## tetragonal CuMg2InTe4 in I-42m
r²SCAN results
volume of the conventional unit cell (Z = 2): 512.5 Å³